Simulation summary

Crystal & Symmetry & Theory & Result \\
\hline
LiF2H & P63/mmc & PET-MAD-S 1.6 (machine-learned potential) & unit cell volume 66.64 Å³; number of formula units Z 2 \\
tetragonal lanthanum vanadate & - & MACE-MPA-0 (machine-learned potential) & volume of the conventional unit cell (Z = 4) 374.6 Å³ \\